compound, symmetry, method, result
monoclinic Cu1 O4 U1, #14, r²SCAN+U, MFA critical temperature Tc 25 K; paramagnetic Curie–Weiss temperature -7.7 K; energy span of the magnon dispersion 24 meV; maximum magnon velocity 8.6 km/s
orthorhombic F8 Mg2 Ni1 Sr1, #65, r²SCAN+U, MFA critical temperature Tc 1.2 K; paramagnetic Curie–Weiss temperature -1.1 K
BaSrCo2O6, P-6m2, r²SCAN+U, MFA critical temperature Tc 161 K; paramagnetic Curie–Weiss temperature 161 K; energy span of the magnon dispersion 151 meV
MgCr3O9, Cc, r²SCAN+U, MFA critical temperature Tc 175 K; paramagnetic Curie–Weiss temperature -128 K; energy span of the magnon dispersion 55 meV; maximum magnon velocity 16 km/s; minimum magnon velocity v_min 3.6 km/s
rhombohedral Ru1 Te6 Ti3, #148, r2SCAN, MFA critical temperature Tc 231 K; paramagnetic Curie–Weiss temperature 220 K; energy span of the magnon dispersion 312 meV
triclinic Co2 F8 Ge1, #2, r²SCAN+U, MFA critical temperature Tc 45 K; paramagnetic Curie–Weiss temperature -37 K; energy span of the magnon dispersion 8.8 meV; maximum magnon velocity 4.4 km/s
monoclinic O2 Te1 V1, #12, r2SCAN, MFA critical temperature Tc 287 K; paramagnetic Curie–Weiss temperature 287 K; energy span of the magnon dispersion 207 meV
orthorhombic Pd1 Pt4 Rh1, #70, r2SCAN, MFA critical temperature Tc 359 K; paramagnetic Curie–Weiss temperature 324 K; energy span of the magnon dispersion 665 meV